Simulation summary

r2SCAN+rVV10 gives Cl₄HgSnTl₂ [C2/m, no. 12] a nearest neighbours (Sn–Cl) of 2.81 Å, a nearest neighbours (Tl–Cl) of 3.06 Å and a nearest neighbours (Tl–Hg) of 3.31 Å.

HSE12 predicts that Al₄CuNiTa₄ [Amm2, no. 38] has a density of states within about 0.2 eV of the Fermi level of 0.450 states/eV per atom.

r2SCAN+rVV10 with HSE06 band edges predicts that tetragonal Cu₂CdGeTe₄ (110) grown on trigonal Hf₂N₂S (011̄1) has a valence offset (film less substrate) of 0.48 eV and a conduction offset (film less substrate) of -0.75 eV.

r2SCAN gives Ca₂CuN₂Rh [Pmmm, no. 47] a shear modulus of 52.6 GPa, a Young's modulus of 136 GPa, a Poisson ratio of 0.29, a density of 4.82 g/cm³, a hydrostatic bulk modulus of 97.9 GPa and a universal anisotropy index of 2.0.